When rhombohedral MnHgSSe (R3m) is calculated with DFT (LDA) (remark: not the ground state), the magnetic moment per formula unit is 4.78 μB.
When VMoCl6 (P-62m) is calculated with r2SCAN+U+rVV10, the net moment per formula unit is 0.00 μB.
When tetragonal Tl$_{7}$Bi (I4/mmm) is calculated with r2SCAN+rVV10, the magnetic moment is 0.00 μB/formula unit.
We ran DFT (r2SCAN) on monoclinic Zr$_{5}$N$_{2}$ (C2/c) and found that its net moment per formula unit is 0.00 μB.
When tetragonal LiSc$_{2}$Si$_{2}$ (P4/mbm) is calculated with DFT (r2SCAN), the magnetic moment is 0.00 μB per formula unit.
We ran DFT (PBEsol) on orthorhombic Cr$_{3}$Ru (Cmcm) (remark: doubtful; another spin order may be lower) and found that its total magnetic moment is 1.08 μB per formula unit.
We ran PBE+D3(BJ) on TiVS4 (P-3m1) (remark: another spin order may be lower) and found that its net magnetic moment is 0.66 μB/formula unit.
We ran DFT (r2SCAN) on tetragonal Pd$_{2}$ZrS$_{4}$ (I4$_{1}$/a) and found that its total magnetic moment is 0.00 μB per formula unit.
We ran DFT (PBE) on tetragonal NaAuS (P4$_{2}$/ncm) and found that its net moment per formula unit is 0.00 μB.
We ran rev-vdW-DF2 on monoclinic Y$_{2}$C$_{3}$I (C2/m) and found that its magnetic moment is 0.00 μB/formula unit.
When AuCrS2 (R-3m) is calculated with DFT (PBEsol), the net moment is 0.00 μB/formula unit.
We ran DFT (r2SCAN) on rhombohedral Fe$_{3}$Co$_{3}$O$_{8}$ (R$\bar{3}$m) and found that its magnetic moment per formula unit is 9.00 μB.
When triclinic Na$_{32}$Mn$_{7}$SnO$_{32}$ (P1) is calculated with r2SCAN+U (remark: the magnetic order is undecided), the net moment per formula unit is 21.00 μB.
We ran r2SCAN+U on orthorhombic CuRu$_{3}$O$_{8}$ (Cmmm) and found that its magnetic moment per formula unit is 1.19 μB.
When rhombohedral IrBO$_{3}$ (R$\bar{3}$c) is calculated with DFT (r2SCAN), the total spin moment is 0.00 μB per formula unit.
When monoclinic Hf$_{2}$TiVO$_{8}$ (C2/m) is calculated with hybrid DFT (HSE06) (remark: another spin order may be lower), the total magnetization per formula unit is 1.00 μ_B.
When Ag6Cr2O9 (R-3) is calculated with DFT (r2SCAN), the magnetic moment per formula unit is 0.00 μB.
When Nb6RhAu (Pm-3) is calculated with DFT (r2SCAN), the net magnetic moment is 0.00 μB per formula unit.
We ran r2SCAN+rVV10 on trigonal NaAgI$_{2}$ (P3m1) and found that its total spin moment per formula unit is 0.00 μB.
When orthorhombic Rb$_{2}$CuVS$_{4}$ (F222) is calculated with r2SCAN+rVV10, the total magnetic moment is 0.00 μB per formula unit.
When orthorhombic TiVO$_{4}$ (Pmc2$_{1}$) is calculated with hybrid DFT (HSE06) (remark: other calculations of this phase find no net moment), the net moment per formula unit is 1.00 μB.
We ran DFT (r2SCAN) on monoclinic ferric niobate (C2/m) and found that its net moment per formula unit is 0.00 μB.
We ran DFT (r2SCAN) on Cu2PdF6 (P21) and found that its magnetic moment is 0.00 μB/formula unit.
We ran DFT (r2SCAN) on Ni8ZnSi2 (C2/m) and found that its total magnetic moment per formula unit is 0.00 μB.